Calculations on the point defect $\mathrm{O_{N}}$ in N$_{3}$ScW (P2$_{1}$/m, monoclinic) (2e site (0.21, 0.25, 0.61), in equilibrium with the decomposition products of the host) with r2SCAN with HSE06 band edges yield a defect formation energy with E$_{F}$ halfway between the VBM and CBM of -0.05 eV. Calculations on the point defect $\mathrm{Cr_{Pd}}$ in GeO$_{4}$Pd (C2/m, monoclinic) (in equilibrium with the host's decomposition products) with r2SCAN+rVV10 with HSE06 band edges yield a defect formation energy with E$_{F}$ halfway between the VBM and CBM of 1.00 eV.